Simulation summary

r2SCAN with HSE06 band edges run on SrAs₂O₆ (space group P3̄1m, no. 162), Ni atom occupying an As lattice site (Ni_As) finished: emission width at 300 K (electron capture at charge 0) = 0.59 eV
r2SCAN with HSE06 band edges run on Ti₂O₉P₂ (space group P1̄, no. 2), Al atom occupying a Ti lattice site (Al_Ti), lattice site 2i, frac. coords [0.14, 0.38, 0.31] (remark: further charges may be stable) finished: unpaired electrons (charge 0) = 1, unpaired electrons (charge -1) = 0.00
DFT-r2SCAN run on NiIr5Zn6 (space group Cmmm) finished: reflectance (450 nm) = 48 %, reflectance (550 nm) = 47 %, reflectance (633 nm) = 52 %, reflectance (650 nm) = 53 %
rev-vdW-DF2 run on SnCdO₂ (space group Pmn2₁, no. 31), -0.75% [010] uniaxial strain finished: energy relative to the unstrained cell = 0.191 meV/atom, uniaxial stress, positive in tension = -0.292 GPa